Within r²SCAN, hafnium oxysulfide (#198) is found to have an incompressibility of 151 GPa.
Ni6 Ta1 V1 (#11) (2 + 2 superlattice) was studied in PET-OMat-S (machine-learned potential), where its incompressibility equals 214 GPa.
Within r2SCAN+rVV10, In2 Na2 S3 Se1 (#5) is found to have an incompressibility of 28 GPa.
Within MACE-MPA-0 (machine-learned potential), Bi1 La6 S6 Sb1 (#8) is found to have an incompressibility of 41 GPa.
Ag1 In4 (#139) was studied in WC, where its incompressibility equals 50 GPa.
Within r²SCAN, Ag6 Ge1 Mg5 (#71) is found to have an incompressibility of 73 GPa.
Within r²SCAN, Ca1 La3 S4 (#65) is found to have an incompressibility of 78 GPa.
I1 La1 N2 Th1 (#11) was studied in r2SCAN+rVV10, where its incompressibility equals 52 GPa.
Hf4NbC4 (I4/m) was studied in r²SCAN, where its incompressibility equals 213 GPa.
Ga2 Ir2 Pd1 Zn1 Zr3 (#38) was studied in r²SCAN, where its incompressibility equals 163 GPa.
Within r²SCAN, Ag2 C1 Sc2 (#166) is found to have an incompressibility of 92 GPa.
Cu1 N1 Ti3 (#221) was studied in r²SCAN, where its incompressibility equals 182 GPa.
Ga6 V6 Zr1 (#71) was studied in r²SCAN, where its incompressibility equals 115 GPa.
B3 Cs1 O9 Zn4 (#13) was studied in r²SCAN, where its incompressibility equals 72 GPa.
Ga2 P2 S1 Zn1 (#31) was studied in r²SCAN, where its incompressibility equals 83 GPa.
Within r²SCAN, Ge2 Ir1 Sm1 (#71) is found to have an incompressibility of 130 GPa.